crystal & space group & theory & result \\
\hline
In$_3$Al$_3$SiS$_8$ & P222, No. 16 & DFT (PBEsol) & conventional cell volume (15 atoms) 347.1 Å³ \\
germanium & - & MACE-MPA-0 (machine-learned potential) & conventional cell volume (8 atoms) 187.1 Å³ \\
trigonal selenium & P3$_1$21, No. 152 & MACE-MPA-0 (machine-learned potential) & unit-cell volume 96.46 Å³; number of atoms in the cell 3 \\
BaCaO2 & P63mc & r2SCAN meta-GGA & unit cell volume 160.7 Å³; number of formula units Z 2 \\
Mg$_3$MnScN$_4$ & P2$_1$/m, No. 11 & r2SCAN meta-GGA & cell volume V 214.2 Å³; number of atoms in the cell 18; volume per atom 11.90 Å³ \\
L12 YPd3 & Pm-3m & DFT-LDA & cell volume V (4 atoms) 64.72 Å³ \\
Ti$_2$TaGe$_6$ & C222, No. 21 & r²SCAN+D3(BJ) & unit cell volume (Z = 2) 279.8 Å³; volume per atom 15.54 Å³ \\
K$_3$Ag$_3$Sb$_2$ & R$\bar{3}$m, No. 166 & r2SCAN meta-GGA & cell volume V (hexagonal axes, Z = 3) 746.2 Å³ \\